DFT results

crystal & symmetry & method & tuned fraction of short-range exact exchange [%] & second central moment of the Wannier function used in the tuning procedure [Å²] \\
\hline
Be2GeSiP4 & I-4 & an optimally tuned hybrid (PBE-based) & 23.1 & 2.82 \\